| Compound | Symmetry | Case | Theory | Surface energy σ [J/m2] |
|---|---|---|---|---|
| V3W2B4C3 | P-6m2 | (10-15) surface | r2SCAN | 3.24 |